DFT results

Crystal	Symmetry	Theory	Remark	Total spin moment [μB/formula unit]
Fe2Ge3	P-4c2, #116	BLYP	-	0.00
Co4Ag3Al	Cm, #8	TM	another spin order may be lower	6.15
Mg31Ru32GeP32	Cm, #8	DFT (PBEsol)	-	0.00
Hg7Cd8RuTe8S8	P1, #1	r²SCAN+rVV10	-	0.00
Lu2ZnS4	P6_3mc, #186	DFT (r2SCAN)	-	0.00
FeRhF	P2/m, #10	DFT (r2SCAN)	-	0.00
Ba4CuRe2O12	C2/m, #12	r²SCAN+U	-	1.00
YSe2F	Cmcm, #63	r²SCAN+rVV10	-	0.00